Computed values

Task: estimate the rMS-RPBEl result for the (101) surface of RuNi2Al3 [P4/mmm] (11.2 Å film) (remark: doubtful: it includes the strain energy of another functional's geometry).
Answer: surface energy σ 2.6 J/m²